Simulation summary

FeNi3 in I4/mmm, No. 139
functional: r2SCAN
E_hull: 32 meV per atom
atomization energy per atom: 4.75 eV atom⁻¹
electronic DOS g(EF): 0.98 per eV per atom
unrenormalized Sommerfeld coefficient γ0: 9.24 mJ/(mol K²)
ρ: 8.88 g cm⁻³

Zn3Al5 in P4/mmm, No. 123
functional: r2SCAN
E_hull: 17 meV per atom
atomization energy per atom: 2.78 eV atom⁻¹
electronic DOS g(EF): 0.33 per eV per atom
unrenormalized Sommerfeld coefficient γ0: 6.32 mJ/(mol K²)
ρ: 4.47 g cm⁻³

NbZn2Al in P4/mmm, No. 123
functional: r2SCAN
E_hull: 0.0 meV per atom
atomization energy per atom: 3.57 eV atom⁻¹
electronic DOS g(EF): 0.21 per eV per atom
unrenormalized Sommerfeld coefficient γ0: 2.00 mJ/(mol K²)
ρ: 6.93 g cm⁻³

Sc6IrPt5 in Cmmm, No. 65
functional: r2SCAN
E_hull: 22 meV per atom
atomization energy per atom: 6.24 eV atom⁻¹
electronic DOS g(EF): 0.51 per eV per atom
unrenormalized Sommerfeld coefficient γ0: 14.4 mJ/(mol K²)
ρ: 11.34 g cm⁻³
ΔEf with SOC: -1.237 eV atom⁻¹

LiNiZnGa in F-43m, No. 216
functional: r2SCAN
E_hull: 3 meV per atom
atomization energy per atom: 2.97 eV atom⁻¹
electronic DOS g(EF): 0.32 per eV per atom
unrenormalized Sommerfeld coefficient γ0: 3.04 mJ/(mol K²)
ρ: 6.78 g cm⁻³

Ba2Ag2In in Immm
functional: r2SCAN
E_hull: 28 meV per atom
atomization energy per atom: 2.82 eV atom⁻¹
electronic DOS g(EF): 0.73 per eV per atom
unrenormalized Sommerfeld coefficient γ0: 8.65 mJ/(mol K²)
ρ: 6.36 g cm⁻³